Calculated properties

| Formula | Symmetry | Method | Spin magnetic moment μS on the niobium atom [μB] | Spin magnetic moment μS on the cobalt atom [μB] |
|---|---|---|---|---|
| C15 Co₂Nb | Fd3̄m | HSE06+D3 | 0.51 | 2.08 |